BaS₂ (barium sulfide) [Immm, #71] by OFR2 => volume of the conventional unit cell 176.1 Å³, number of formula units Z 2
GdScO₃ (gadolinium scandium oxide) [Pnma, #62] by r2SCAN => volume of the conventional unit cell 250.2 Å³, number of formula units Z 4
CdZnO₂ (cadmium zinc oxide) [R3m, #160] by PET-OMat-S (machine-learned potential) => volume of the conventional unit cell (hexagonal axes) 175.2 Å³, number of formula units Z 3
La₂PbHfO₆ (lanthanum lead hafnium oxide) [R3̄, #148] by PBE+U => volume of the conventional unit cell (hexagonal axes) 500.0 Å³, number of atoms in the cell 30
BiOF [Cccm, #66] by HSE06 => volume of the conventional unit cell 873.4 Å³, number of atoms in the cell 24
YRu₃Si₂ (yttrium ruthenium silicide) [P6/mmm, #191] by revPBE => volume of the conventional unit cell (6 atoms) 98.80 Å³
LiV₃O₈ (lithium vanadium oxide) [P2₁/m, #11] by revPBE+D3 => volume of the conventional unit cell (24 atoms) 268.3 Å³, volume per atom 11.18 Å³
perovskite KVF₃ by r²SCAN+U => volume of the conventional unit cell (Z = 1) 70.85 Å³
Ba₃PtO₄ (barium platinum oxide) [I4/mmm, #139] by BEEF-vdW => volume of the conventional unit cell 302.4 Å³, number of atoms in the cell 16
In₄Te₂SeS [Fmm2, #42] by PET-OMat-S (machine-learned potential) => volume of the conventional unit cell 997.3 Å³, number of formula units Z 4
ordered ScSe₀.₅S₀.₅ [P6₃/mmc, #194] by PBEsol => volume of the conventional unit cell (8 atoms) 145.9 Å³
ordered In₀.₅Al₀.₅Sb [P4̄m2, #115] by HSE06 => volume of the conventional unit cell (8 atoms) 256.6 Å³
Fr₂Ni₃Te₄ (francium nickel telluride) [Fmmm, #69] by r²SCAN+rVV10 => volume of the conventional unit cell 1135 Å³, number of atoms in the cell 36, volume per atom 31.52 Å³
body-centered cubic Si [Im3̄m, #229] by PBEsol => volume of the conventional unit cell (2 atoms) 28.58 Å³
MgYAu₂ intermetallic [P6₃/mmc, #194] by SOGGA11 => volume of the conventional unit cell (8 atoms) 171.0 Å³, volume per atom 21.38 Å³
Sr(OH)₂ [Pnma, #62] by PBEsol => volume of the conventional unit cell 224.8 Å³, number of atoms in the cell 20, volume per atom 11.24 Å³
PuCoSi2 [P21/m] by r2SCAN => volume of the conventional unit cell (8 atoms) 130.0 Å³, volume per atom 16.25 Å³
AlIn7Te2Se3S3 [P3m1] by PBE+D3(BJ) => volume of the conventional unit cell (16 atoms) 459.2 Å³, volume per atom 28.70 Å³
PdH [Fm-3m] by r²SCAN+D3 => volume of the conventional unit cell 67.76 Å³, number of formula units Z 4
Mn3Fe3Co2Ni4 [P4mm] by r2SCAN => volume of the conventional unit cell (Z = 1) 143.4 Å³, volume per atom 11.95 Å³
Ca₂La₃Ni₂ intermetallic [C2/m, #12] by r2SCAN => volume of the conventional unit cell (14 atoms) 418.6 Å³
LaAuGe (lanthanum gold germanide) [P6₃mc, #186] by PBE => volume of the conventional unit cell 144.6 Å³, number of formula units Z 2
Cd₂Pb₂SSe₂Te [Amm2, #38] by PET-OMat-S (machine-learned potential) => volume of the conventional unit cell 569.0 Å³, number of atoms in the cell 16
PbSnSeS [P4/mmm, #123] by PBEsol => volume of the conventional unit cell 104.4 Å³, number of atoms in the cell 4